1. tetragonal In₇NP₆ (space group No. 119): DFT-r2SCAN unit cell volume (28 atoms) 672.3 Å³, volume per atom 24.01 Å³
2. monoclinic niobium oxyphosphate: DFT-r2SCAN cell volume V 799.1 Å³, number of formula units Z 8, volume per atom 14.27 Å³
3. cubic MoV₃ (space group No. 225): DFT-PBEsol cell volume 215.6 Å³, number of atoms in the cell 16, volume per atom 13.48 Å³
4. hexagonal Al₆Ni₃CoW₆ (space group No. 174): DFT-r2SCAN unit cell volume (Z = 1) 230.3 Å³, volume per atom 14.39 Å³
5. cubic antimony (space group No. 229): DFT-PBEsol cell volume 51.83 Å³, number of atoms in the cell 2
6. orthorhombic TiLi₂K₂Te₄ (space group No. 21): r2SCAN+D3(BJ)-ATM cell volume 579.9 Å³, number of atoms in the cell 18
7. tetragonal Pt₂NiFe (space group No. 123): DFT-r2SCAN unit cell volume (4 atoms) 54.04 Å³
8. bixbyite manganese(III) oxide (space group No. 206): SevenNet-l3i5 (machine-learned potential) unit cell volume (Z = 16) 887.6 Å³, volume per atom 11.10 Å³
9. monoclinic Cd₂PbSe₂S (space group No. 8): MS1 unit cell volume (12 atoms) 373.0 Å³
10. orthorhombic ordered CoGe₀.₅Si₀.₅ (space group No. 31): DFT-PBE unit cell volume (8 atoms) 99.31 Å³, volume per atom 12.41 Å³
11. tetragonal InCuPt₂ (space group No. 123): DFT-r2SCAN cell volume V (Z = 1) 61.64 Å³
12. monoclinic MnLiKO₃ (space group No. 12): r2SCAN+U volume of the unit cell 308.9 Å³, number of formula units Z 4
13. trigonal Au₁₇Pt₂₇ZrB₆ (space group No. 156): DFT (LDA) unit-cell volume (51 atoms) 746.6 Å³
14. NbS2 (space group R-3m): optB88-vdW unit cell volume (hexagonal axes) 180.7 Å³, number of atoms in the cell 9, volume per atom 20.08 Å³
15. orthorhombic AgW₅ (space group No. 65): MACE-MPA-0 (machine-learned potential) volume of the unit cell 195.7 Å³, number of formula units Z 2
16. tetragonal lanthanum aluminate (space group No. 140): SevenNet-l3i5 (machine-learned potential) unit cell volume 222.7 Å³, number of formula units Z 4
17. SrCaCd2O4 (space group Cmmm): DFT-r2SCAN cell volume 226.2 Å³, number of atoms in the cell 16
18. tetragonal VZr₂C₃ (space group No. 139): DFT (LDA) volume of the unit cell (Z = 2) 134.8 Å³
19. NaMgP (space group P-43m): HSEsol unit-cell volume 253.6 Å³, number of atoms in the cell 12
20. Ba2C (space group C2/m): DFT-r2SCAN unit cell volume 238.5 Å³, number of formula units Z 2
21. tetragonal NbTiCaBaO₆ (space group No. 99): PET-MAD-S 1.6 (machine-learned potential) unit-cell volume 127.2 Å³, number of formula units Z 1
22. monoclinic Sn₂ZrS₄Se₂ (space group No. 8): HSE06+D3(BJ) unit cell volume (Z = 2) 411.6 Å³, volume per atom 22.87 Å³
23. Hf (space group Fm-3m): DFT-r2SCAN unit cell volume 89.72 Å³, number of atoms in the cell 4, volume per atom 22.43 Å³
24. RuRh3Ga4 (space group P4/mmm): DFT-r2SCAN cell volume V (8 atoms) 108.0 Å³, volume per atom 13.50 Å³
25. hexagonal InNb₄C₂P (space group No. 187): SevenNet-0 (machine-learned potential) cell volume 119.9 Å³, number of formula units Z 1
26. tetragonal NbTaS (space group No. 99): r2SCAN+rVV10 volume of the unit cell (6 atoms) 102.2 Å³
27. AlB2-type zirconium diboride: DFT-PBEsol conventional cell volume 30.27 Å³, number of formula units Z 1
28. orthorhombic AgAu₂ (space group No. 71): DFT-PBEsol conventional cell volume (Z = 2) 101.0 Å³
29. triclinic Bi₄AlGe₄O₁₈As (space group No. 2): DFT-HSE06 cell volume V (56 atoms) 856.2 Å³
30. cubic CdCs₂GeCl₆ (space group No. 225): vdW-DF3-opt2 volume of the conventional unit cell 1157 Å³, number of atoms in the cell 40, volume per atom 28.93 Å³
31. Cd8Zn4Se3S5Te4 (space group P1): Stillinger-Weber (force field) volume of the unit cell 637.7 Å³, number of atoms in the cell 24, volume per atom 26.57 Å³
32. orthorhombic Nb₇MoN₈ (space group No. 47): MACE-MPA-0 (machine-learned potential) unit-cell volume (16 atoms) 175.9 Å³, volume per atom 10.99 Å³